DFT results

Calculations on monoclinic Ca₆Bi₂AsP (P2₁/c) with r2SCAN+rVV10 yield a F_vib including zero-point energy at 50 K of 26 meV atom⁻¹, a F_vib including zero-point energy at 100 K of 20 meV atom⁻¹, a F_vib including zero-point energy at 200 K of -4 meV atom⁻¹, a F_vib including zero-point energy at 298 K of -39 meV atom⁻¹, a F_vib including zero-point energy at 600 K of -191 meV atom⁻¹ and a F_vib including zero-point energy at 1000 K of -451 meV atom⁻¹.
Calculations on orthorhombic PtCu₄Au (Pmmm) with r²SCAN yield a shortest Cu–Cu distance of 2.58 Å, a closest Pt–Cu contact distance of 2.60 Å and a closest Cu–Au contact distance of 2.68 Å.